According to r2SCAN meta-GGA, orthorhombic LaPtAg [Pmma, orthorhombic] has a CIELAB lightness of 73, an a* of -1, a b* value of -2 and a C* (CIELAB color) of 2.
At the r2SCAN+rVV10 level, rhombohedral NaSn₂Sb₂ [R3̄m, rhombohedral] shows a CIELAB lightness of 74, an a* of 4, a b* value of -8 and a C* (CIELAB color) of 10.
According to r2SCAN meta-GGA, hexagonal Zr₂TaCu₆ [P6/mmm, hexagonal] has a CIELAB lightness of 84, an a* of -1, a b* value of 2 and a C* (CIELAB color) of 3.
According to r2SCAN meta-GGA, tetragonal MgRuSi₄ [I4/mcm, tetragonal] has a CIELAB lightness of 77, an a* of 1, a b* value of 1 and a C* (CIELAB color) of 1.
At the r2SCAN meta-GGA level, hexagonal BaZnGe [P6₃/mmc, hexagonal] shows a CIELAB lightness of 68, an a* of 11, a b* value of 2 and a C* (CIELAB color) of 11.
According to r2SCAN meta-GGA, La6CoRhPt2 [R3] has a CIELAB lightness of 77, an a* of 0.00, a b* value of 3 and a C* (CIELAB color) of 3.
According to r2SCAN meta-GGA, tetragonal Cr₂CoNi₉ [P4/mmm, tetragonal] has a CIELAB lightness of 83, an a* of 2, a b* value of -2 and a C* (CIELAB color) of 3.
At the r2SCAN meta-GGA level, Sc3RhC4 [Immm] shows a CIELAB lightness of 72, an a* of -1, a b* value of 3 and a C* (CIELAB color) of 3.
According to r2SCAN meta-GGA, orthorhombic LaNi₆Cu₆ [Immm, orthorhombic] has a CIELAB lightness of 80, an a* of 0.00, a b* value of 3 and a C* (CIELAB color) of 3.
At the r2SCAN+rVV10 level, BaCuMgTe3 [Cmcm] shows a CIELAB lightness of 50, an a* of -4, a b* value of -12 and a C* (CIELAB color) of 13.
According to r2SCAN meta-GGA, tetragonal SmAg₂Si₂ [I4/mmm, tetragonal] has a CIELAB lightness of 73, an a* of 3, a b* value of 0.00 and a C* (CIELAB color) of 3.
At the r2SCAN meta-GGA level, orthorhombic CoRu [Pmma, orthorhombic] shows a CIELAB lightness of 87, an a* of 1, a b* value of -2 and a C* (CIELAB color) of 2.
At the r2SCAN meta-GGA level, tetragonal TaWMo₂ [P4/mmm, tetragonal] shows a CIELAB lightness of 78, an a* of 4, a b* value of 0.00 and a C* (CIELAB color) of 4.
At the r2SCAN meta-GGA level, cubic ZrMn₄Al [F4̄3m, cubic] shows a CIELAB lightness of 82, an a* of 1, a b* value of 6 and a C* (CIELAB color) of 6.
According to r2SCAN meta-GGA, orthorhombic CaPdSi₂ [Immm, orthorhombic] has a CIELAB lightness of 76, an a* of -1, a b* value of 3 and a C* (CIELAB color) of 3.
At the r2SCAN meta-GGA level, monoclinic Mg₄PdPt [C2/m, monoclinic] shows a CIELAB lightness of 82, an a* of 2, a b* value of 4 and a C* (CIELAB color) of 5.
At the r2SCAN meta-GGA level, La4Sn5Ge2 [P2/m] shows a CIELAB lightness of 77, an a* of 1, a b* value of 1 and a C* (CIELAB color) of 1.
At the r2SCAN meta-GGA level, tetragonal Mg₄NiIr [P4/mmm, tetragonal] shows a CIELAB lightness of 76, an a* of 3, a b* value of -2 and a C* (CIELAB color) of 4.
At the r2SCAN meta-GGA level, rhombohedral ScPd₄Zn₃ [R3̄m, rhombohedral] shows a CIELAB lightness of 76, an a* of 5, a b* value of 2 and a C* (CIELAB color) of 5.
According to r2SCAN meta-GGA, hexagonal Ti₄GeSbN₂ [P6̄m2, hexagonal] has a CIELAB lightness of 79, an a* of -3, a b* value of 3 and a C* (CIELAB color) of 4.
According to r2SCAN meta-GGA, Sc3MgAg4 [P4/mmm] has a CIELAB lightness of 74, an a* of 5, a b* value of 2 and a C* (CIELAB color) of 5.
At the r2SCAN meta-GGA level, La2Pd3Al4Sn [P-4m2] shows a CIELAB lightness of 79, an a* of -3, a b* value of 3 and a C* (CIELAB color) of 4.
According to r2SCAN meta-GGA, tetragonal GeP has a CIELAB lightness of 75, an a* of 6, a b* value of -8 and a C* (CIELAB color) of 10.
At the r2SCAN meta-GGA level, tetragonal BaCaMgAu₂ [I4̄m2, tetragonal] shows a CIELAB lightness of 86, an a* of -2, a b* value of 0.00 and a C* (CIELAB color) of 2.
According to r2SCAN meta-GGA, monoclinic Cu₅Au₇ [C2/m, monoclinic] has a CIELAB lightness of 84, an a* of 1, a b* value of 9 and a C* (CIELAB color) of 9.
According to r2SCAN meta-GGA, tetragonal Sr₂YAu₂ [P4/mbm, tetragonal] has a CIELAB lightness of 83, an a* of 2, a b* value of 0.00 and a C* (CIELAB color) of 2.
According to r2SCAN meta-GGA, orthorhombic Sr₄Au₃Zn [Pmm2, orthorhombic] has a CIELAB lightness of 79, an a* of 4, a b* value of 17 and a C* (CIELAB color) of 18.
At the r2SCAN+rVV10 level, Ca2InBi3 [C2/c] shows a CIELAB lightness of 79, an a* of 4, a b* value of 5 and a C* (CIELAB color) of 6.
According to r2SCAN meta-GGA, tetragonal Y₂Ni₄AlGe₃ [P4̄m2, tetragonal] has a CIELAB lightness of 73, an a* of 2, a b* value of 4 and a C* (CIELAB color) of 5.
According to r2SCAN meta-GGA, tetragonal NbSiSb [P4/nmm, tetragonal] has a CIELAB lightness of 76, an a* of 0.00, a b* value of -6 and a C* (CIELAB color) of 6.
According to r2SCAN meta-GGA, orthorhombic AuGeSi [Pmm2, orthorhombic] has a CIELAB lightness of 73, an a* of 2, a b* value of 1 and a C* (CIELAB color) of 2.
According to r2SCAN meta-GGA, TaAu [P4/nmm] has a CIELAB lightness of 81, an a* of -5, a b* value of 0.00 and a C* (CIELAB color) of 5.